Calculated properties

formula & theory & remark & valence offset (film less substrate) [eV] & conduction offset (film less substrate) [eV] \\
\hline
cubic antiperovskite Ca₃PN (110)/tetragonal HgCdTe₂ (100) [zincblende (110)] interface & r2SCAN+rVV10 with HSE06 band edges & - & 0.86 & 2.05 \\
B3 BeTe (100)/trigonal La₂O₂Se (011̄1) interface & r2SCAN+rVV10 with HSE06 band edges & - & 1.43 & 0.56 \\
cubic ZrO₂ (111)/triclinic In₄Sn₃O₁₂ (011̄) interface & r2SCAN+rVV10 with HSE06 band edges & - & 0.36 & 2.57 \\
trigonal Hf₂N₂S (011̄1)/t-ZrO₂ (100) interface, fit 3 & r2SCAN+rVV10 with HSE06 band edges & - & 3.00 & -0.938 \\
tetragonal Cu₂HgSiTe₄ (110)/cuprite Cu₂O (110) interface & r2SCAN+rVV10 with HSE06 band edges & - & 0.66 & -0.60 \\
InSe (0001) (P6₃/mmc)/hexagonal CdS (101̄0) interface & r2SCAN+rVV10 with HSE06 band edges & - & 0.36 & -0.71 \\
SiO₂ (100) (P4₁2₁2)/cubic CaSe (100) interface & r2SCAN+rVV10 with HSE06 band edges & - & -3.88 & 0.83 \\
tetragonal ZnSiAs₂ (101)/tetragonal CuGaSe₂ (101) interface, fit 2 & r2SCAN+rVV10 with dielectric-dependent hybrid r2SCAN band edges & this method missed its lab check & 0.46 & 0.91 \\